Simulation summary

| Compound | Symmetry | System | Theory | Remark | Result |
|---|---|---|---|---|---|
| monoclinic CaMnSe₂O₈ | C2/m, No. 12 | - | CHGNet 0.3.0 (machine-learned potential) | - | mean atomic volume 14.9 Å^3/atom |
| triclinic Ba₂Ni₇F₁₈ | P-1, No. 2 | neutral fluorine-site vacancy (V(F)), under F-rich conditions, 2i site with fractional coordinates 0.32, 0.51, 0.47 | r2SCAN+U | - | change in total magnetic moment -1 μ_B |
| tungstenite (tungsten(IV) sulfide) | P6₃/mmc, No. 194 | hydrogen-molybdenum pair (Hᵢ–Mo(W)) | DFT-HSE06 | shallow levels aren't counted | highest stable charge state 1 e; lower limit of the stable charge-state range -1 e |
| orthorhombic CaCoSn₂ | Cmcm, No. 63 | - | DFT-r2SCAN | - | mean Bader atomic volume of calcium 14.1 Å^3; mean Bader atomic volume of cobalt 17.2 Å^3; mean Bader atomic volume of tin 26.9 Å^3 |
| rhombohedral Ni₅Nb(PO₄)₆ | R3, No. 146 | - | r2SCAN+U | - | O 2p electron count per atom (filled states) 5.0; occupied O 2p band centre relative to the VBM -3.15 eV |
| C12H21NO | P21 | - | r2SCAN+rVV10 | - | formation enthalpy -0.16 eV per atom |
| tetragonal KTlH₂F₄ | I422, No. 97 | - | B3LYP | - | minimum optical phonon frequency ω_min at the Γ point (imaginary modes negative) 64.34 cm^-1 |
| monoclinic NiMn₂Te₄ | C2/m, No. 12 | - | DFT-r2SCAN | - | Ni 3d PDOS at EF (states/eV/Ni atom) 0.36; Mn 3d PDOS at EF (states/eV/Mn atom) 0.16; Te 5s PDOS at EF (states/eV/Te atom) 0.011; Te 5p PDOS at EF (states/eV/Te atom) 0.40 |